DFT results

compound & space group & method & remark & total magnetic moment [μB/formula unit] \\
\hline
trigonal U$_{2}$AsN$_{2}$ & P-3m1, trigonal & PBEsol+SOC & doubtful & 1.97 \\